Computed values

[r2SCAN+SOC] ZnRe2O8 (space group P-3m1), electrons (remark: The electrons are so heavy that they may hop rather than move in bands, which the calculation assumes): highest power factor normalised by the relaxation time at 300 K = 13 ×10¹⁰ W/(m K² s), highest power factor normalised by the relaxation time at 600 K = 14 ×10¹⁰ W/(m K² s), highest power factor normalised by the relaxation time at 900 K = 13 ×10¹⁰ W/(m K² s)
[HSE06+SOC] CuY3GeSe7 (space group P63), electrons as charge carriers: (S²σ/τ)_max at T = 300 K subject to abs(S) ≥ 100 μV/K = 6.1 ×10¹⁰ W/(m K² s)
[HSE06+SOC] stannite CdAg2GeSe4, electrons as charge carriers: highest power factor normalised by the relaxation time at 300 K = 1.2 ×10¹⁰ W/(m K² s), highest power factor normalised by the relaxation time at 600 K = 3.4 ×10¹⁰ W/(m K² s), highest power factor normalised by the relaxation time at 900 K = 6.2 ×10¹⁰ W/(m K² s)
[HSE06+SOC] RhTeCl (space group C2/m), electrons: (S²σ/τ)_max at T = 300 K subject to abs(S) ≥ 100 μV/K = 27 ×10¹⁰ W/(m K² s)